Computed values

[DFT (r2SCAN)] FeBiSr2O5 [Cmc21, no. 36]: T_ord (mean field) = 587 K, Weiss constant θ = -582 K, magnon bandwidth W = 64 meV, max. magnon speed = 34 km/s
[r²SCAN+U+rVV10] TiIBr2 [Amm2]: T_ord (mean field) = 424 K, Weiss constant θ = -333 K, magnon bandwidth W = 243 meV, max. magnon speed = 110 km/s
[DFT (r2SCAN)] MnMg2BaTe4 [Cmcm, no. 63]: T_ord (mean field) = 190 K, Weiss constant θ = -234 K, magnon bandwidth W = 22 meV
[DFT (r2SCAN)] GdSbO4 [P21/c]: T_ord (mean field) = 4.1 K, Weiss constant θ = -6.0 K, magnon bandwidth W = 0.35 meV, max. magnon speed = 0.039 km/s
[DFT (r2SCAN)] Ru5V4Si [P4/mmm, no. 123]: T_ord (mean field) = 405 K, Weiss constant θ = 405 K
[DFT (r2SCAN)] La4Mg3Co2 [P2/m]: T_ord (mean field) = 594 K, Weiss constant θ = 592 K
[DFT (r2SCAN)] Fe2Li4O5 [Cmmm, no. 65]: T_ord (mean field) = 917 K, Weiss constant θ = -842 K
[r²SCAN+rVV10] C12H10CuN2O6 [Cc, no. 9]: T_ord (mean field) = 86 K, Weiss constant θ = -86 K, magnon bandwidth W = 44 meV, max. magnon speed = 41 km/s